DFT results

* DyTmH2Cl4 (P-6m2): r2SCAN+rVV10 nearest neighbours (Dy–H) 2.12 Å, nearest neighbours (Tm–H) 2.12 Å, nearest neighbours (Tm–Cl) 2.74 Å, nearest neighbours (Dy–Cl) 2.76 Å
* Zn2GaAl8 (C2/m): r²SCAN nearest neighbours (Zn–Al) 2.77 Å, nearest neighbours (Al–Al) 2.79 Å, nearest neighbours (Ga–Al) 2.82 Å
* Sc6CO2N2 (C2/m): r²SCAN nearest neighbours (Sc–N) 2.18 Å, nearest neighbours (Sc–C) 2.19 Å, nearest neighbours (Sc–O) 2.27 Å
* Y2IrGa6 (C2/m): r²SCAN nearest neighbours (Ir–Ga) 2.55 Å, nearest neighbours (Y–Ga) 2.93 Å
* PdSbTe (P213): r²SCAN nearest neighbours (Pd–Sb) 2.71 Å, nearest neighbours (Pd–Te) 2.77 Å
* Tl3Tm2ScS6 (C2/m): r²SCAN nearest neighbours (Sc–S) 2.62 Å, nearest neighbours (Tm–S) 2.70 Å, nearest neighbours (Tl–S) 3.20 Å
* AgTe3 (I4/mmm): r2SCAN+rVV10 nearest neighbours (Ag–Te) 2.93 Å, nearest neighbours (Te–Te) 3.02 Å
* K6CdF12 (R-3): r²SCAN nearest neighbours (F–F) 1.98 Å, nearest neighbours (Cd–F) 2.15 Å, nearest neighbours (K–F) 2.60 Å
* Sr2MgPd4P3 (P-4m2): r²SCAN nearest neighbours (Pd–P) 2.40 Å, nearest neighbours (Mg–Pd) 2.57 Å, nearest neighbours (Sr–P) 3.20 Å
* TlPbPS4 (P21/m): r2SCAN+rVV10 nearest neighbours (P–S) 2.04 Å, nearest neighbours (Pb–S) 2.88 Å, nearest neighbours (Tl–S) 3.19 Å
* CsCl-type ScRh: r²SCAN nearest neighbours (Sc–Rh) 2.78 Å
* MgMn5FeO12 (P1): r2SCAN+U+rVV10 nearest neighbours (Mn–O) 1.85 Å, nearest neighbours (Fe–O) 1.97 Å, nearest neighbours (Mg–O) 2.07 Å